First-principles data

Task: estimate the r2SCAN meta-GGA result for LaScRhSi2 in I-4m2.
Answer: average imaginary part of the interband relative permittivity (800–2500 nm) 22

Q: What does r2SCAN meta-GGA give for orthorhombic Sr3Si4 in Immm?
A: The average imaginary part of the interband relative permittivity (800–2500 nm) is 17.